Calculated properties

LDA run on bcc Mo finished: volume of the conventional unit cell = 30.23 Å³, number of atoms in the cell = 2, volume per atom = 15.12 Å³
r2SCAN run on rock salt BaO in Fm-3m finished: volume of the conventional unit cell (8 atoms) = 173.4 Å³, volume per atom = 21.67 Å³
HSE06+D3 run on Li5NO in R3m finished: volume of the conventional unit cell (hexagonal axes, Z = 3) = 187.3 Å³
r2SCAN run on NiAs-type PbPt finished: volume of the conventional unit cell = 88.99 Å³, number of formula units Z = 2
PBEsol run on CoMn2Ni5 in P3m1 finished: volume of the conventional unit cell = 82.41 Å³, number of formula units Z = 1, volume per atom = 10.30 Å³
HSE06 run on As2Cu2EuSr in P-3m1 finished: volume of the conventional unit cell (Z = 1) = 133.5 Å³, volume per atom = 22.26 Å³
PBEsol run on MgZnO2 in R3m finished: volume of the conventional unit cell (hexagonal axes) = 142.3 Å³, number of formula units Z = 3
BEEF-vdW run on KLaSe2 in P63/mmc finished: volume of the conventional unit cell = 268.7 Å³, number of formula units Z = 2
HISS run on GdSc5TeO12 in P1 finished: volume of the conventional unit cell (Z = 1) = 222.7 Å³
r²SCAN+U run on CsCoF4 in I4/mcm finished: volume of the conventional unit cell (Z = 20) = 2039 Å³
MACE-MPA-0 (machine-learned potential) run on AsGa3PSb in Cm finished: volume of the conventional unit cell = 293.1 Å³, number of atoms in the cell = 12
SevenNet-l3i5+D3(BJ) (machine-learned potential) run on CH3GeNO in Pnma finished: volume of the conventional unit cell (28 atoms) = 399.8 Å³